Computed values

formula & space group & system & functional & unrelaxed formation energy [eV] & change of net moment [μB] \\
\hline
Hg$_3$(BO$_3$)$_2$ (mercury(II) orthoborate) & R-3c, no. 167 & V$_{\mathrm{Hg}}^{0}$, Hg-rich limit & r2SCAN+rVV10 & 4.18 & 2 \\